Calculated properties

Compound	Symmetry	Theory	Result
FePaV2O8	Cm	r2SCAN+U	volume of the conventional unit cell 331.9 Å³; number of formula units Z 2
cubic RhCaRbH₆	F4̄3m, No. 216	r²SCAN	conventional cell volume 460.8 Å³; number of formula units Z 4
tetragonal Pt₈MoV	P4/m, No. 83	HSE06	volume of the conventional unit cell (Z = 1) 148.1 Å³
orthorhombic Ir₂Pd₃RuSi₃	Imm2, No. 44	r²SCAN	volume of the conventional unit cell (Z = 4) 507.0 Å³
tetragonal AgCo₂MnN	P4/mmm, No. 123	PBEsol	unit cell volume (5 atoms) 55.01 Å³
tetragonal Pd₅AuAs	P4/mmm, No. 123	r²SCAN	unit-cell volume (7 atoms) 111.7 Å³
tetragonal Ru₃Nb₅	P4/mmm, No. 123	PBEsol	volume of the conventional unit cell (8 atoms) 128.1 Å³; volume per atom 16.01 Å³
Hf2CSe	P63/mmc	PBEsol	volume of the unit cell (Z = 2) 123.5 Å³